Computed values

Crystal & Space group & Case & Method & Result \\
\hline
Mn2CoGe & Imm2 & - & r2SCAN meta-GGA & stiffness matrix element C$_{11}$ 127 GPa; stiffness matrix element C$_{12}$ 116 GPa; stiffness matrix element C$_{13}$ 106 GPa; stiffness matrix element C$_{22}$ 189 GPa; stiffness matrix element C$_{23}$ 42.4 GPa; stiffness matrix element C$_{33}$ 187 GPa \\
ScNi2 & Fd-3m & - & PBE0 & magnetization M 0.0 Bohr magnetons per atom \\
tetragonal Ba$_2$NiO$_4$ & I4/mmm & for T = 300 K & r2SCAN+U & third-order force as a percentage of the second-order force for classical thermal displacements 23; 4ph percentage of the scattering rate of heat-carrying modes 5; percentage of lattice thermal conductivity from wave-like tunnelling 4 \\
orthorhombic potassium tetrafluoroferrate(III) & Cmcm & - & r2SCAN+U & distance between the nearest iron and fluorine atoms 1.88 angstrom; distance between the nearest potassium and fluorine atoms 2.66 angstrom \\